First-principles data

Bi3O7Ta in Cmcm was studied in r²SCANh, where its unit cell volume equals 630.1 Å³, its number of formula units Z equals 4 and its volume per atom equals 14.32 Å³.